First-principles data

compound & symmetry & system & theory & remark & result \\
\hline
indium monoantimonide-IV & #63 & - & DFT-r2SCAN & - & lowest q = 0 optical phonon frequency ν$_{opt}$ (minus sign if imaginary) 17.00 cm⁻¹ \\
La$_{4}$InTe$_{3}$ & #139 & (1 0 0) face, 16.0 Å slab & BLYP & - & computed energy gap 0.00 eV \\
Ba$_{3}$Pt$_{4}$Zn$_{2}$In$_{2}$ & #164 & - & DFT-r2SCAN & - & orbital-resolved DOS at E$_{F}$ for Ba 5d (eV⁻¹ per Ba atom) 0.33; orbital-resolved DOS at E$_{F}$ for Pt 5d (eV⁻¹ per Pt atom) 0.14; orbital-resolved DOS at E$_{F}$ for Zn 3d (eV⁻¹ per Zn atom) 0.006; orbital-resolved DOS at E$_{F}$ for In 5s (eV⁻¹ per In atom) 0.061; orbital-resolved DOS at E$_{F}$ for In 5p (eV⁻¹ per In atom) 0.50 \\
Pb3Be3S2Se4 & Cm & -1.5% uniaxial strain along [010] & DFT-r2SCAN & - & maximum distance from Pb to its first-shell neighbors 3.104 Å; avg. transverse strain ε$_{T}$ 0.337 % \\
Nb3Al2 & P4/mbm & - & DFT-r2SCAN & - & unscreened Drude ħω_p 3.59 eV; unscreened plasma energy (minimum over polarisation directions) 2.80 eV; lowest plasmon frequency 18.79 eV; solar-weighted absorptance of an optically thick sample 45 %; luminous transmittance T$_{lum}$ for a 10 nm thin film 22 %; spectral width of the indefinite-permittivity range 0.00 eV \\
BaCaSb$_{2}$N$_{2}$ & #115 & - & DFT-HSE06 & - & computed energy gap 0.00 eV \\
monoclinic aluminum orthoniobate & #12 & - & DFT-HSE06 & - & computed E$_{g}$ (direct) 4.92 eV; computed E$_{gap}$ with SO coupling 4.67 eV \\
NaBaY(BO3)2 & R-3 & - & DFT-r2SCAN & - & abs(C$_{Q}$) for Ba 62.1 MHz; maximum barium nuclear quadrupole resonance (NQR) frequency 31.1 MHz \\
Sr$_{2}$PdF$_{6}$ & #64 & - & DFT-r2SCAN & - & V$_{zz}$ at the Sr nucleus 2.35 ×10²¹ V/m²; η of the EFG at Sr 0.70; abs(C$_{Q}$) for Sr 17.3 MHz; maximum strontium nuclear quadrupole resonance (NQR) frequency 2.77 MHz \\
Ca$_{2}$AuAg & #123 & - & optPBE-vdW & - & lowest q = 0 optical phonon frequency ν$_{opt}$ (minus sign if imaginary) 41.02 cm⁻¹ \\
amorphous Si$_{0.57}$Hf$_{0.43}$O$_{1.26}$N$_{0.49}$/silicon(001) stack & - & - & r²SCAN with dielectric-dependent hybrid r²SCAN band edges & a learned potential made the glass; this method failed its lab check & valence-band offset (Si minus Si$_{0.57}$Hf$_{0.43}$O$_{1.26}$N$_{0.49}$) 2.92 eV; E$_{c}$(Si$_{0.57}$Hf$_{0.43}$O$_{1.26}$N$_{0.49}$) − E$_{v}$(Si) 3.03 eV \\
R-3m Bi2Te2S(0001) on R-3m Ge4As2Te7(0001) & - & - & r²SCAN+rVV10 & - & work per unit area to separate the interface into two free surfaces 0.32 J/m2; minimum interfacial distance 3.93 Å \\